When C2 Fe3 Ta6 V3 (space group Imm2, #44) is calculated with r2SCAN, the unit-cell volume is 768.9 Å³ and the number of formula units Z is 4.

We ran PBEsol on Ag3 Pd5 (space group Fmmm, #69) and found that its volume of the unit cell is 488.4 Å³, its number of atoms in the cell is 32 and its volume per atom is 15.26 Å³.